| Crystal | Space group | Method | Unscreened free-carrier plasma energy ħω_p [eV] | Lowest principal unscreened plasma frequency [eV] | −Re(ε)/Im(ε) at a wavelength of 633 nm | Solar absorptance α<sub>s</sub> (opaque) [%] | Luminous transmittance T<sub>lum</sub> for a 10 nm thin film [%] | Width of the hyperbolic region [eV] |
|---|---|---|---|---|---|---|---|---|
| intermetallic Au<sub>2</sub>AgIn | I4/mmm, No. 139 | r²SCAN | 8.71 | 8.60 | 1.3 | 19 | 30 | 0.00 |